formula  space group  case  method  remark  result
Y6CN2  C2/m  -  r²SCAN+rVV10  -  bulk modulus 78 GPa
Al2PAs  Pca21  neutral P vacancy, 32-atom cell, from the pure elements  TM  doubtful: it includes the strain energy of another functional's geometry  formation energy 3.12 eV
MgCo2Mn2O8  Imm2  -  hybrid DFT (HSE06)  -  calculated least direct gap 3.30 eV
Fr$_{2}$SeBr$_{4}$Cl$_{2}$  I4/mmm  -  r²SCAN+rVV10  -  mean electron effective mass 0.51 electron masses
AlZnSrBa  R3m  -  MACE-MPA-0 (machine-learned potential)  doubtful: it relaxed to a cell whose proportions differ from the given one's by over 8%  bulk modulus 15 GPa
Mg2In6Sn  P-1  119Sn Mössbauer spectrum  DFT (r2SCAN)  -  isomer shift against CaSnO3 or SnO2 (Sn) 2.58 mm/s; quadrupole splitting (Sn) 1.09 mm/s; field gradient Vzz (Sn) -12.7 ×10²¹ V/m²; field gradient's asymmetry (Sn) 0.47
Tb₆IrI₁₀  P1̄, no. 2  -  r²SCAN+rVV10 shifted to the HSE06 gap  4f levels left out  direct absorption at 589 nm 11 per μm
MoDySr$_{2}$O$_{6}$  P2$_{1}$/c  -  r²SCAN+U  -  volume 13.9 Å³ per atom
VHBr$_{4}$  C2/c  -  hybrid DFT (HSE06)  -  sizes of the largest moments within atomic spheres (V) 1.84 μB
Heusler SnHfPd$_{2}$  Fm-3m  -  DFT (r2SCAN)  -  reflectance (450 nm) 37 %; reflectance (550 nm) 50 %; reflectance (633 nm) 53 %; reflectance (650 nm) 53 %
InGeTe$_{3}$  R-3  -  r²SCAN+rVV10  -  formation energy -0.27 eV per atom
SrNi2SnSb  P4/nmm  -  DFT (r2SCAN)  -  plasma frequency 4.56 eV; rms Fermi velocity 5.50 ×10⁵ m/s; resistivity times mean free path 13.5 ×10⁻¹⁶ Ω m²; lowest plasma frequency 4.05 eV; highest plasma frequency 4.80 eV; resistivity times mean free path along best axis 12.2 ×10⁻¹⁶ Ω m²
Mo$_{2}$Hg$_{2}$O$_{7}$  P-1  -  r²SCAN shifted to the HSE06 gap  -  refractive index at long wavelengths 2.39; electronic permittivity 5.72; refractive index at 589 nm 2.53; birefringence at long wavelengths 0.421; birefringence at 589 nm 0.527; Abbe number 12
YLaS$_{2}$  R3m  -  DFT (r2SCAN)  -  field gradient Vzz (La) -3.50 ×10²¹ V/m²; field gradient's asymmetry (La) 0.00; quadrupole coupling size (La) 17.5 MHz; highest NQR line (La) 3.74 MHz; field gradient Vzz (Y) -0.66 ×10²¹ V/m²; field gradient's asymmetry (Y) 0.00
ordered Hg$_{0.25}$Cd$_{0.75}$S  P-43m  Ag$_{i}$ center  a hydrogen-like model (on r²SCAN+rVV10's band mass)  a hydrogen-like estimate  defect's donor level, below the conduction-band bottom 0.01 eV; defect's deepest level, from the nearer band edge 0.01 eV
Zn$_{4}$CoY  F-43m  -  DFT (r2SCAN)  -  volume 15.2 Å³ per atom